Calculated properties

trigonal Y2ScN3 [P-3m1], wavelength: 355, thickness: 2000, diameter: 80, bias: 5, gap: HSE06, bands: semilocal, permittivity: 33 by a photodiode's simulation (drift-diffusion from r2SCAN and HSE06, with an input set by hand) (remark: with an input set by hand) => quantum efficiency at 355 nm 100 %